At the DFT-r2SCAN level, Ni3Al with Cu on 7 of 15 Ni sites shows a relative volume change upon formation from the pure elements of -6.80 %, a formation enthalpy of -0.351 eV/atom and a formation energy relative to competing phases of 0.019 eV/atom.

At the DFT-r2SCAN level, Ti2Ta6V (space group C2/m) shows an energy above the convex hull of 79 meV per atom, a crystal binding energy relative to isolated atoms of 6.81 eV atom⁻¹, a N(EF) of 1.36 per eV per atom, a band-structure Sommerfeld coefficient γ_band of 28.80 mJ/(mol K²), a calculated density of 13.01 g cm⁻³ and a formation energy E_f calculated with spin–orbit coupling (SOC) of 0.046 eV atom⁻¹.

At the DFT-r2SCAN level, La2CoIr4As3 (space group P-4m2) shows an energy above the convex hull of 34 meV per atom, a crystal binding energy relative to isolated atoms of 5.75 eV atom⁻¹, a N(EF) of 0.44 per eV per atom, a band-structure Sommerfeld coefficient γ_band of 10.4 mJ/(mol K²), a calculated density of 12.09 g cm⁻³ and a formation energy E_f calculated with spin–orbit coupling (SOC) of -0.770 eV atom⁻¹.

According to DFT-r2SCAN, Au2GaAl (space group P21/c) has an energy above the convex hull of 60 meV per atom, a crystal binding energy relative to isolated atoms of 3.57 eV atom⁻¹, a N(EF) of 0.32 per eV per atom, a band-structure Sommerfeld coefficient γ_band of 2.96 mJ/(mol K²), a calculated density of 10.86 g cm⁻³ and a formation energy E_f calculated with spin–orbit coupling (SOC) of -0.276 eV atom⁻¹.

At the PBEsol+DMFT level, WNbO4 (space group Imm2) shows an electronic specific-heat coefficient γ of 4.092 mJ/(mol K²).

At the PET-OMAD-S (machine-learned potential) level, Ba2SrSO6 (space group Fm-3m) shows a frequency of the lowest Γ-point optical mode (negative values denote imaginary frequencies) of 110.9 cm^-1, an isotropically averaged linear thermal expansion coefficient (TEC) at 300 K of 11.34 10⁻⁶/K, a mean Gruneisen parameter ⟨γ⟩ (300 K) of 1.729, a Cp at 300 K of 195.4 J/(mol K) and an absolute entropy at 298.15 K of 214.6 J/(mol K).

At the DFT-r2SCAN level, Y2RhIrAl4 (space group Amm2) shows an energy above the convex hull of 31 meV per atom, a crystal binding energy relative to isolated atoms of 5.30 eV atom⁻¹, a N(EF) of 0.61 per eV per atom, a band-structure Sommerfeld coefficient γ_band of 11.52 mJ/(mol K²), a calculated density of 6.36 g cm⁻³ and a formation energy E_f calculated with spin–orbit coupling (SOC) of -0.902 eV atom⁻¹.

According to DFT-r2SCAN, VRu2Be (space group P4/mmm) has an energy above the convex hull of 0.0 meV per atom, a crystal binding energy relative to isolated atoms of 5.68 eV atom⁻¹, a N(EF) of 0.49 per eV per atom, a band-structure Sommerfeld coefficient γ_band of 4.64 mJ/(mol K²) and a calculated density of 9.03 g cm⁻³.

At the r²SCAN+rVV10 level, Mn2TaSe6 (space group C2/m) shows an energy above the convex hull of 26 meV per atom, a crystal binding energy relative to isolated atoms of 4.24 eV atom⁻¹, a N(EF) of 0.32 per eV per atom, a band-structure Sommerfeld coefficient γ_band of 6.84 mJ/(mol K²), a calculated density of 6.43 g cm⁻³ and a formation energy E_f calculated with spin–orbit coupling (SOC) of -0.747 eV atom⁻¹.

According to PBEsol+DMFT, Nb2GaC (space group R3m) has an electronic specific-heat coefficient γ of 4.424 mJ/(mol K²).

According to DFT-r2SCAN, LaY (space group R3m) has an energy above the convex hull of 2 meV per atom, a crystal binding energy relative to isolated atoms of 4.02 eV atom⁻¹, a N(EF) of 0.90 per eV per atom, a band-structure Sommerfeld coefficient γ_band of 4.26 mJ/(mol K²) and a calculated density of 5.29 g cm⁻³.

At the DFT-r2SCAN level, AgAu6Zn3 (space group P21/m) shows an energy above the convex hull of 9 meV per atom, a crystal binding energy relative to isolated atoms of 2.94 eV atom⁻¹, a N(EF) of 0.27 per eV per atom, a band-structure Sommerfeld coefficient γ_band of 6.3 mJ/(mol K²), a calculated density of 15.06 g cm⁻³ and a formation energy E_f calculated with spin–orbit coupling (SOC) of -0.167 eV atom⁻¹.

At the DFT-r2SCAN level, Cu2Au5Ga (space group I4/mmm) shows an energy above the convex hull of 49 meV per atom, a crystal binding energy relative to isolated atoms of 3.51 eV atom⁻¹, a N(EF) of 0.29 per eV per atom, a band-structure Sommerfeld coefficient γ_band of 5.44 mJ/(mol K²), a calculated density of 15.43 g cm⁻³ and a formation energy E_f calculated with spin–orbit coupling (SOC) of -0.051 eV atom⁻¹.

At the DFT-r2SCAN level, Ti2WSi6 (space group C222) shows an energy above the convex hull of 4 meV per atom, a crystal binding energy relative to isolated atoms of 5.50 eV atom⁻¹, a N(EF) of 0.25 per eV per atom, a band-structure Sommerfeld coefficient γ_band of 5.31 mJ/(mol K²), a calculated density of 6.04 g cm⁻³ and a formation energy E_f calculated with spin–orbit coupling (SOC) of -0.457 eV atom⁻¹.

According to PBEsol+DMFT, Y2CoCu (space group P4/mmm) (remark: not the ground state) has an electronic specific-heat coefficient γ of 16.644 mJ/(mol K²).

According to DFT-r2SCAN, Zr6RhSn (space group Pm-3) has an energy above the convex hull of 76 meV per atom, a crystal binding energy relative to isolated atoms of 5.72 eV atom⁻¹, a N(EF) of 1.20 per eV per atom, a band-structure Sommerfeld coefficient γ_band of 22.56 mJ/(mol K²), a calculated density of 7.58 g cm⁻³ and a formation energy E_f calculated with spin–orbit coupling (SOC) of -0.361 eV atom⁻¹.